DFT results

Formula & Symmetry & Case & Method & Remark & Result & lab value \\
\hline
BiSc(BO$_{3}$)$_{2}$ & R$\bar{3}$, rhombohedral & - & hybrid DFT (HSE06) & - & computed smallest direct band-gap energy E$_{g}$,dir 5.31 eV; computed E$_{g}$^SOC 4.26 eV; computed minimum direct band gap with spin-orbit coupling 4.40 eV & - \\
CsNaNbF6 & P-31c & - & hybrid DFT (HSE06) & - & computed smallest direct band-gap energy E$_{g}$,dir 2.41 eV & - \\
ordered Hg$_{0.5}$Cd$_{0.5}$Te & Pnma, orthorhombic & - & HSE06+D3 & - & computed smallest direct band-gap energy E$_{g}$,dir 1.22 eV; computed E$_{g}$^SOC 1.04 eV; calculated density 7.38 g/cm^3; energy above the convex hull of competing phases 32 meV per atom & - \\
Cs$_{3}$ErNd$_{2}$Se$_{6}$ & No. 12 & - & hybrid DFT (HSE06) & 4f levels left out & computed smallest direct band-gap energy E$_{g}$,dir 2.96 eV & - \\
Cs$_{2}$SnVBr$_{6}$ & Fm$\bar{3}$m, cubic & - & hybrid DFT (HSE06) & - & computed smallest direct band-gap energy E$_{g}$,dir 3.33 eV; computed E$_{g}$^SOC 3.23 eV & - \\
RuGaAl & Fdd2, orthorhombic & - & hybrid DFT (HSE06) & - & computed smallest direct band-gap energy E$_{g}$,dir 1.61 eV; computed E$_{g}$^SOC 0.58 eV; calculated density 7.98 g/cm^3; energy above the convex hull of competing phases -6 meV per atom & - \\
In6IrO12 & R-3 & - & hybrid DFT (HSE06) & - & computed smallest direct band-gap energy E$_{g}$,dir 1.91 eV; computed E$_{g}$^SOC 1.71 eV & - \\
C5H9ErN2O8 & C2221 & - & hybrid DFT (HSE06) & 4f levels left out & computed smallest direct band-gap energy E$_{g}$,dir 6.41 eV & - \\
Li$_{2}$PbCdO$_{4}$ & I$\bar{4}$2m, tetragonal & - & hybrid DFT (HSE06) & - & computed smallest direct band-gap energy E$_{g}$,dir 2.09 eV; computed E$_{g}$^SOC 2.05 eV; computed minimum direct band gap with spin-orbit coupling 2.10 eV & - \\
BaCdS$_{2}$ & R$\bar{3}$m, rhombohedral & - & HSE06+D3 & - & computed smallest direct band-gap energy E$_{g}$,dir 3.18 eV; calculated density 5.30 g/cm^3; energy above the convex hull of competing phases 116 meV per atom & - \\
C$_{10}$H$_{20}$Cl$_{2}$N$_{2}$O$_{2}$Si$_{2}$ & P2$_{1}$/c, monoclinic & - & hybrid DFT (HSE06) & - & computed smallest direct band-gap energy E$_{g}$,dir 5.97 eV; computed E$_{g}$^SOC 5.93 eV & - \\
CsErZnTe3 & Cmcm & on the r2SCAN+rVV10 structure & G₀W₀@PBE & 4f levels left out & computed smallest direct band-gap energy E$_{g}$,dir 2.49 eV & band gap 2.12 eV (orthorhombic, approximate) \\